r2SCAN predicts that BaHfIr (P4/nmm) has a n(Ba 5p) per atom summed over filled states of 6.0, an occupied Ba 5p band center relative to the Fermi level of -14.33 eV, a n(Hf 5d) per atom summed over filled states of 3.0, an occupied Hf 5d band center relative to the Fermi level of -2.82 eV, a n(Ir 5d) per atom summed over filled states of 8.2 and an occupied Ir 5d band center relative to the Fermi level of -3.04 eV.